Simulation summary

We ran MACE-MPA-0 (machine-learned potential) on TiTa2Ge2Si4 [C222] and found that its lowest optical phonon frequency at Γ (imaginary shown as negative) is 112.2 cm-1.

We ran DFT-r2SCAN on Y6WO12 [R-3] (+2.4% uniaxial strain along [0001], other dimensions held) and found that its lowest optical phonon frequency at Γ (imaginary shown as negative) is 110.0 cm-1.

We ran DFT-PBEsol on LaOs2Al2B [P4/mmm] and found that its lowest optical phonon frequency at Γ (imaginary shown as negative) is 78.36 cm-1.

When K2TlPO4 [Imm2] is calculated with DFT-r2SCAN, the lowest optical phonon frequency at Γ (imaginary shown as negative) is 45.48 cm-1, the mean electronic dielectric constant ε∞ is 3.023 and the polarization-averaged long-wavelength refractive index is 1.739.

When zinc-blende HgSe (+2% (110) biaxial strain, out-of-plane dimension fixed) is calculated with BEEF-vdW, the lowest optical phonon frequency at Γ (imaginary shown as negative) is 91.59 cm-1.

We ran DFT-PBEsol on ordered Sn0.2Ge0.4Si0.4 [R3m] and found that its lowest optical phonon frequency at Γ (imaginary shown as negative) is 42.67 cm-1, its mean phonon thermal conductivity κph at a temperature of 300 K is 34.49 W m-1 K-1, its phonon thermal conductivity perpendicular to the c-axis at 300 K is 39.00 W m-1 K-1, its c-axis κ_lat at 300 K is 25.48 W m-1 K-1 and its lattice thermal conductivity (κxx + κyy + κzz)/3 at 300 K with one isotope per element is 40.58 W m-1 K-1.

We ran DFT-HSE06 on ordered In0.5Al0.5Sb [R3m] (-0.8% uniaxial strain parallel to [11-20]) and found that its lowest optical phonon frequency at Γ (imaginary shown as negative) is 32.53 cm-1.

We ran DFT-r2SCAN on YCuOSe [P4/nmm] (at 5 gigapascals) and found that its lowest optical phonon frequency at Γ (imaginary shown as negative) is 72.33 cm-1.